Simulation summary

crystal  symmetry  functional  remark  result
S5 Sr2 Zn1 Zr1  Cmc2_1  r2SCAN with spin–orbit coupling  The undoped crystal's own electrons and holes change the coefficient by 10 μV/K or more up to 10¹⁸ per cm³ at 900 K, and the second set's often at heavier doping and lower temperature too. Those values hang on the gap, and on giving electrons and holes the same relaxation time. r2SCAN usually makes a gap too narrow. HSE06 gives these bands a gap of 1.73 eV  undoped conductivity over relaxation time (a, 600 K) 0.00011 ×10¹⁸ per Ω m s; undoped conductivity over relaxation time (a, 900 K) 0.011 ×10¹⁸ per Ω m s; undoped conductivity over relaxation time (b, 600 K) 1.2e-05 ×10¹⁸ per Ω m s; undoped conductivity over relaxation time (b, 900 K) 0.00081 ×10¹⁸ per Ω m s; undoped conductivity over relaxation time (c, 600 K) 4.3e-05 ×10¹⁸ per Ω m s; undoped conductivity over relaxation time (c, 900 K) 0.0034 ×10¹⁸ per Ω m s
Ba5 F1 Sb3  I4/mcm  r2SCAN with spin–orbit coupling  The undoped crystal's own electrons and holes change the coefficient by 10 μV/K or more up to 10¹⁸ per cm³ at 900 K, and the second set's often at heavier doping and lower temperature too. Those values hang on the gap, and on giving electrons and holes the same relaxation time. r2SCAN usually makes a gap too narrow. HSE06 gives these bands a gap of 0.95 eV  undoped conductivity over relaxation time (600 K) 0.0025 ×10¹⁸ per Ω m s; undoped conductivity over relaxation time (900 K) 0.057 ×10¹⁸ per Ω m s